| formula | theory | remark | result |
|---|---|---|---|
| Zn0.5Mg0.5S0.0625Se0.9375–Mg0.6875Cd0.3125S heterointerface, pseudomorphic on Mg0.6875Cd0.3125S(001) | HSE06 + SOC | - | electron barrier from the first layer into the second -0.177 eV; hole barrier from the first layer into the second 0.807 eV; theoretical first layer's gap 2.901 eV; theoretical second layer's gap 3.532 eV |
| In0.0625Al0.9375As0.75P0.25–Ga0.1875Al0.8125As heterointerface, pseudomorphic on Ga0.1875Al0.8125As(110) | HSE06 + SOC | - | electron barrier from the first layer into the second 0.141 eV; hole barrier from the first layer into the second -0.145 eV; theoretical first layer's gap 1.986 eV; theoretical second layer's gap 1.982 eV |
| GaSb–GaSb₀.₈₁₂₅As₀.₁₈₇₅ heterointerface, pseudomorphic on InAs(001) | HSE06 + SOC | - | electron barrier from the first layer into the second -0.243 eV; hole barrier from the first layer into the second 0.055 eV; theoretical first layer's gap 0.610 eV; theoretical second layer's gap 0.422 eV |
| LaAl0.5Sc0.5O3/NaNbO3 on LaAl0.5Sc0.5O3(001) | a dielectric-dependent hybrid + SOC | this method failed a lab check: barrier for electrons | electron barrier from the first layer into the second -2.949 eV |